Simulation summary

With r²SCAN+rVV10, we obtain for K3PbPu3Se8 (space group R-3m) a number of 3p electrons per potassium atom in filled states of 6.0, a DOS-weighted average of E − EF over occupied K 3p states of -13.91 eV, a number of 6s electrons per lead atom in filled states of 1.9, a DOS-weighted average of E − EF over occupied Pb 6s states of -6.70 eV, a number of 6p electrons per lead atom in filled states of 1.6 and a number of 6d electrons per plutonium atom in filled states of 2.2.
With r²SCAN, we obtain for MnFe4IrSi2 (space group P-4m2) a Bader partial charge averaged over Mn sites of 0.23 e, a Bader partial charge averaged over Fe sites of 0.21 e, a Bader partial charge averaged over Ir sites of -1.46 e and a Bader partial charge averaged over Si sites of 0.19 e.